First-principles data

Within PBEsol, rock-salt CaO is found to have a unit-cell volume (8 atoms) of 108.9 Å³.

TiNi₅Al₄ intermetallic (space group P4/mmm) was studied in r2SCAN, where its conventional cell volume (Z = 1) equals 120.6 Å³.

Within GFN1-xTB (tight binding), β-Ti is found to have a volume of the unit cell of 35.59 Å³, a number of atoms in the cell of 2 and a volume per atom of 17.80 Å³.

sodium thulium fluoride (NaTmF₄) (space group P4/nbm) was studied in r2SCAN, where its cell volume (12 atoms) equals 151.1 Å³.

Within r2SCAN+rVV10, Po5Te4I (space group R-3m) is found to have a unit cell volume (hexagonal axes) of 1059 Å³ and a number of atoms in the cell of 30.

Cs₂GeI₆ (space group Fm3̄m) was studied in PBEsol, where its cell volume equals 1453 Å³ and its number of formula units Z equals 4.

Within vdW-DF3-opt2, CuAl2-type FeGe₂ is found to have a unit-cell volume (12 atoms) of 169.1 Å³ and a volume per atom of 14.09 Å³.

Within r2SCAN, Y2Cu3Al (space group R-3m) is found to have a cell volume (hexagonal axes) of 316.4 Å³ and a number of atoms in the cell of 18.

Within rev-vdW-DF2, 3R-NbS₂ is found to have a cell volume (hexagonal axes) of 173.5 Å³ and a number of atoms in the cell of 9.

sodium beryllium arsenide (NaBeAs) (space group P6₃/mmc) was studied in r2SCAN+rVV10, where its conventional cell volume (6 atoms) equals 110.6 Å³.

delafossite AgTaN₂ was studied in r2SCAN, where its volume of the unit cell (hexagonal axes, 12 atoms) equals 161.6 Å³.

Mg₃Li₂Au intermetallic (space group P3̄m1) was studied in SevenNet-0 (machine-learned potential), where its cell volume equals 110.3 Å³ and its number of atoms in the cell equals 6.